Compound, Symmetry, Functional, Result
tetragonal LaMg₂AuGe, I4mm, r²SCAN, quadrupole coupling size (Mg) 4.67 MHz; highest NQR line (Mg) 1.37 MHz; field gradient Vzz (Ge) 6.09 ×10²¹ V/m²; field gradient's asymmetry (Ge) 0.00; quadrupole coupling size (Ge) 28.9 MHz; highest NQR line (Ge) 4.81 MHz
orthorhombic Ti₃MoGa, Cmcm, r²SCAN, quadrupole coupling size (Ga) 2.35 MHz; highest NQR line (Ga) 1.30 MHz